Calculated properties

r2SCAN gives Nd2ZnO4 in Pmm2, #25 a volume of the unit cell of 99.75 Å³ and a number of atoms in the cell of 7.
SCAN+rVV10 gives Cs4KH5 in R-3m, #166 a cell volume (hexagonal axes) of 878.0 Å³ and a number of formula units Z of 3.
PBEsol gives Y6AsPS4 in C2/m, #12 a conventional cell volume of 509.1 Å³ and a number of formula units Z of 2.
EAM (force field) gives ordered Mo0.5W0.5Au4 in Cmmm, #65 a cell volume V (20 atoms) of 343.5 Å³.
PBEsol gives SrAcGaO4 in I4mm, #107 a unit cell volume (14 atoms) of 191.8 Å³.
r2SCAN gives KSrCaNF2 in P21/m, #11 a cell volume V (12 atoms) of 211.2 Å³.
PET-OMat-S (machine-learned potential) gives Ca4Zn2Al in R-3m, #166 a unit-cell volume (hexagonal axes, 21 atoms) of 598.4 Å³.
r2SCAN gives B5P3Sb2 in R3m, #160 a volume of the conventional unit cell (hexagonal axes, 30 atoms) of 425.3 Å³ and a volume per atom of 14.18 Å³.
r2SCAN predicts that K2NiF4-type Ba2RuO4 in I4/mmm, #139 has a volume of the unit cell of 214.3 Å³ and a number of atoms in the cell of 14.
LDA gives Zn4SSe2Te in Pmm2, #25 a unit cell volume of 178.4 Å³ and a number of formula units Z of 1.
PBEsol gives β-GaInO3 a cell volume of 251.5 Å³ and a number of formula units Z of 4.
r2SCAN predicts that Ca9ReO9 in P4/nmm, #129 has a unit cell volume (Z = 2) of 523.3 Å³ and a volume per atom of 13.77 Å³.